{"compound": "YSiSe3", "space_group": "P21/c", "system": "Si vacancy, in the growth that favours it most", "method": "r2SCAN with HSE06 band edges", "remark": "further charges may be stable", "energy of formation for net charge -4 with the electron chemical potential at the VBM [eV]": 8.97}
{"compound": "ordered Rb0.5Li1.5S", "space_group": "C2/m", "system": "+2.25% (100) biaxial strain", "method": "HSE06", "calculated bandgap [eV]": 4.07}
{"compound": "Na3CoO3", "space_group": "P-1", "method": "r2SCAN+U", "Co–O nearest-neighbor distance [angstrom]": 1.80, "Na–O nearest-neighbor distance [angstrom]": 2.24}
{"compound": "CaAu2In3", "space_group": "Pmc2_1", "method": "r2SCAN", "g(E_F) [per eV per atom]": 0.31}
{"compound": "Ca2Ge", "space_group": "Fm-3m", "system": "Cr on Ca's site, in the growth that favours it most", "method": "r2SCAN with HSE06 band edges", "midgap formation energy [eV]": 1.77}
{"compound": "Cr4Ru", "space_group": "I4/m", "system": "-2% (001) biaxial strain", "method": "r2SCAN", "lowest q = 0 optical phonon frequency ν_opt (minus sign if imaginary) [1/cm]": 184.8}
{"compound": "Ti3C2N", "space_group": "Immm", "method": "r2SCAN", "superconducting transition temperature for μ* = 0.10 [K]": 1.4, "superconducting transition temperature for μ* = 0.16 [K]": 0.14}
{"compound": "GdAg2Si2", "space_group": "I4/mmm", "method": "r2SCAN", "principal EFG component V_zz at the Si site [×10²¹ V/m²]": 0.73, "Si-site field-gradient asymmetry parameter": 0.10}
{"compound": "Ho2OsB6", "space_group": "Pbam", "method": "r2SCAN", "N(E_F) with SOC [per eV per atom]": 0.07}
{"compound": "CaAl2Si2-type BaCd2As2", "system": "interstitial H atom", "method": "r2SCAN, against HSE06's band edges", "donor CTL below the CB minimum [eV]": 0.33, "energy separation between the deepest defect level and the nearest band edge [eV]": 0.33, "acceptor ionization energy [eV]": 0.59, "defect formation energy of interstitial hydrogen in the +1 charge state for E_F at the top of the valence band [eV]": 1.03}
{"compound": "ScFeRhSi2", "space_group": "I-4m2", "method": "r2SCAN", "principal EFG component V_zz at the Sc site [×10²¹ V/m²]": -2.04, "Sc-site field-gradient asymmetry parameter": 0.04, "magnitude of C_Q(Sc) [MHz]": 10.9, "highest NQR transition frequency for Sc [MHz]": 2.33, "principal EFG component V_zz at the Fe site [×10²¹ V/m²]": 3.07, "Fe-site field-gradient asymmetry parameter": 0.09}
{"compound": "Mo3Ga2B2", "space_group": "Immm", "method": "HSE12s", "calculated bandgap [eV]": 0.00}
{"compound": "In5Te6", "space_group": "C2/m", "system": "biaxially strained by -4.5% in the (010) plane, cell otherwise fixed", "method": "r2SCAN", "mean nearest-neighbour (NN) spacing [angstrom]": 2.940, "shortest bond length from Te to its first coordination sphere [angstrom]": 2.929, "first-shell Te bond distance (max.) [angstrom]": 3.081}
{"compound": "MgCd3Hf4N8", "space_group": "C2", "method": "TM", "conduction-band effective mass [m_e]": 0.47}
{"compound": "PrRh4B4", "space_group": "P4_2/nmc", "method": "r2SCAN", "ε_2^inter(0.5 eV)": 54, "ε_2^inter(0.75 eV)": 38, "ε_2^inter(1 eV)": 28, "ε_2^inter(1.25 eV)": 31, "ε_2^inter(1.5 eV)": 28, "ε_2^inter(2 eV)": 19}
{"compound": "fcc copper (111) surface", "method": "r2SCAN", "ΔE_F* (r2SCAN) [eV]": -0.278}